r2SCAN predicts that SmCo2Ge2 (#139) has a Ge 4p electron count per atom (filled states) of 3.0 and a normalized first moment of the occupied Ge 4p projected density of states about EF of -3.43 eV.
r2SCAN+rVV10 gives SnCdTe2 (P3m1) (+3% biaxial strain in the (0001) plane, other dimensions held) (remark: without LO-TO splitting) a highest optical phonon frequency at Γ of 167 1/cm.
r2SCAN+rVV10 with HSE06 band edges gives Fd-3m TiW(111) [bcc (111)] on P63/m Si3N4(0001) (remark: this method failed a lab check: a barrier's change between two metals on one substrate) a barrier height ΦBn of 3.10 eV and a barrier height ΦBp of 2.69 eV.
TM predicts that Nb2RuIrO8 (Imm2) has a ΔHf of -1.9 eV/atom.
HSE06 predicts that RbCuVCl6 (#5) has a computed smallest valence-to-conduction band separation at the same k-point of 2.57 eV.
r2SCAN+SOC predicts that As substituting for Hg in HgTe (P3221) (1 in 12) has a computed gap between the highest occupied and lowest unoccupied levels of 0.000 eV.
PBEsol predicts that Ba4Bi3 (#220) has a D_calc of 6.77 g/cm³, an energy relative to the most stable decomposition products of 19 meV atom⁻¹ and a DOS at the Fermi level of 1.06 per eV per atom.
PBEsol predicts that RbAgSc2S4 (#187) has a minimum optical phonon frequency ω_min at the Γ point (imaginary modes negative) of -26.25 1/cm, a one-third of the trace of the high-frequency dielectric tensor of 7.245, a directionally averaged long-wavelength refractive index of 2.692 and a birefringence (ne − no) of -0.307.